Computed values

We ran DFT (r2SCAN) on LuTa3O9 (P21/m) and found that its cell volume (26 atoms) is 316.7 Å³ and its volume per atom is 12.18 Å³.

We ran r2SCAN+rVV10 on InMgCuTe₃ (C222) and found that its unit cell volume is 743.8 Å³, its number of atoms in the cell is 24 and its volume per atom is 30.99 Å³.

We ran DFT (r2SCAN) on AsInS₂ (R3m) and found that its unit-cell volume (hexagonal axes) is 283.7 Å³ and its number of formula units Z is 3.

When TiAg₃CuTe₄ (I222) is calculated with PET-OMat-S (machine-learned potential), the unit cell volume is 514.6 Å³ and the number of formula units Z is 2.

When IrTh₂S (Cmcm) is calculated with DFT (r2SCAN), the unit cell volume (16 atoms) is 382.7 Å³ and the volume per atom is 23.92 Å³.

When β1-trinickel silicide is calculated with DFT (LDA), the conventional cell volume is 40.37 Å³, the number of atoms in the cell is 4 and the volume per atom is 10.09 Å³.

When RuLu₂P (Amm2) is calculated with DFT-PBEsol, the conventional cell volume (Z = 2) is 151.1 Å³.

We ran DFT (r2SCAN) on Rb2Li3InS4 (Ibam) and found that its unit cell volume (40 atoms) is 940.8 Å³.

When ScIn₅N₆ (P31m) is calculated with DFT-PBEsol, the conventional cell volume is 183.0 Å³ and the number of formula units Z is 1.

When Ce₂SO₃ (Pn-3m) is calculated with DFT (r2SCAN), the volume of the conventional unit cell (Z = 2) is 192.2 Å³.

When monoclinic gadolinium sesquioxide (C2/m) is calculated with SevenNet-l3i5 (machine-learned potential), the volume of the conventional unit cell is 443.0 Å³ and the number of atoms in the cell is 30.

When SnIn₂SiO₇ (Cm) is calculated with DFT-PBEsol, the unit cell volume (22 atoms) is 293.3 Å³.

We ran DFT (r2SCAN) on TiCdAl2 (P4/mmm) and found that its unit-cell volume (Z = 1) is 67.12 Å³ and its volume per atom is 16.78 Å³.

When Cu₂Cr₂O₇ (cuprous dichromate) (Fdd2) is calculated with r2SCAN+U, the unit cell volume is 1078 Å³ and the number of formula units Z is 8.

We ran r2SCAN+rVV10 on Al₃CuNiPt (Amm2) and found that its conventional cell volume is 158.9 Å³ and its number of formula units Z is 2.

When WMgC₂ (R-3m) is calculated with DFT (r2SCAN), the cell volume (hexagonal axes) is 130.1 Å³ and the number of formula units Z is 3.

When Mg₂SrN₂ (P-3m1) is calculated with CHGNet 0.3.0+D3(BJ) (machine-learned potential), the volume of the conventional unit cell is 70.28 Å³ and the number of formula units Z is 1.

We ran PET-MAD-S 1.6 (machine-learned potential) on GaZn₂PN₄ (I-4) and found that its unit cell volume is 169.4 Å³ and its number of atoms in the cell is 16.

We ran r2SCAN+rVV10 on In₄La₃Ge (I4/mcm) and found that its cell volume is 902.4 Å³ and its number of formula units Z is 4.

When Sr2ScS3F (I4mm) is calculated with DFT-PBE, the unit cell volume (14 atoms) is 345.1 Å³.

When AgMg₂B₃ (P-3m1) is calculated with DFT (r2SCAN), the cell volume V is 140.6 Å³ and the number of formula units Z is 2.

When CuLa₃GeSe₇ (P6₃) is calculated with SCAN, the cell volume (24 atoms) is 617.5 Å³.

We ran DFT-PBEsol on Fe₅Nb₄Sc (P4/mmm) and found that its unit-cell volume (10 atoms) is 139.6 Å³ and its volume per atom is 13.96 Å³.

We ran hybrid DFT (HSE06) on Ta₂AgTe₄ (Pm) and found that its cell volume V is 182.1 Å³, its number of formula units Z is 1 and its volume per atom is 26.01 Å³.

We ran DFT-PBE on B1 yttrium monoantimonide and found that its unit-cell volume is 238.0 Å³ and its number of formula units Z is 4.

We ran DFT (r2SCAN) on NbSrCN (P4/nmm) and found that its unit cell volume (8 atoms) is 129.0 Å³ and its volume per atom is 16.13 Å³.

When GeSi3 (Cmcm) is calculated with PET-OMat-S (machine-learned potential), the conventional cell volume is 338.1 Å³, the number of formula units Z is 4 and the volume per atom is 21.13 Å³.

When Al₅CuTiHf (Pmm2) is calculated with DFT (r2SCAN), the volume of the unit cell is 124.6 Å³, the number of atoms in the cell is 8 and the volume per atom is 15.58 Å³.

We ran PET-OMat-S (machine-learned potential) on TaV₂WC₄ (R3m) and found that its volume of the conventional unit cell (hexagonal axes) is 239.7 Å³ and its number of atoms in the cell is 24.

When AlIn₄CuSe₈ (P-42m) is calculated with DFT (LDA), the conventional cell volume is 362.2 Å³ and the number of formula units Z is 1.

When GaInLa₂O₆ (R-3) is calculated with hybrid DFT (HSE06), the unit cell volume (hexagonal axes) is 385.8 Å³, the number of atoms in the cell is 30 and the volume per atom is 12.86 Å³.

When BeBa₂N₂ (I4/mmm) is calculated with DFT (r2SCAN), the unit cell volume is 204.5 Å³ and the number of atoms in the cell is 10.